Formula	Space group	Case	Functional	Result
LaRhSi (001)	P213	thickness t = 6.3 Å	PBEsol+DMFT	γ 4.959 mJ/(mol K²)
Ba2CaF6	Immm	-	DFT (r2SCAN)	vib. entropy (50 K) 22.5 J/(mol K); vib. entropy (100 K) 80.1 J/(mol K); vib. entropy (200 K) 188.1 J/(mol K); vib. entropy (298 K) 267.3 J/(mol K); vib. entropy (600 K) 416.7 J/(mol K); vib. entropy (1000 K) 530.1 J/(mol K)
La2SnO5	C2/m	-	PET-MAD, harmonic, at constant volume, on a structure that the potential relaxed and DFT didn't	MLIP harmonic CV(298 K) 164.8 J/(mol K)
La2CoGaO6	R-3	-	r2SCAN+U	vib. entropy (50 K) 13 J/(mol K); vib. entropy (100 K) 51 J/(mol K); vib. entropy (200 K) 135 J/(mol K); vib. entropy (298 K) 207 J/(mol K); vib. entropy (600 K) 360 J/(mol K); vib. entropy (1000 K) 482 J/(mol K)